## Cu$_2$LaZr (P4/mmm, No. 123)
r2SCAN results
mean Bader basin volume (La): 24.2 Å³
mean Bader basin volume (Zr): 15.7 Å³
mean Bader basin volume (Cu): 20.9 Å³

## half-Heusler BiCoZr
r²SCAN+SOC results
volume: 19.7 Å³/atom